Formula & Space group & Case & Method & Remark & Result \\
\hline
Cr$_8$InGa & #85 & 2:2 superlattice & r2SCAN & doubtful: two programs disagree under PBEsol & k (589 nm) 4.108 \\
Li$_4$CdN$_2$ & #12 & (0001) plane strained biaxially by -2.4% & PBE0-1/3 & doubtful & k (589 nm) 0.000 \\
rock-salt CdTe & Fm-3m & - & r2SCAN & doubtful: two programs disagree under PBEsol & k (589 nm) 0.761; k (193 nm) 1.355 \\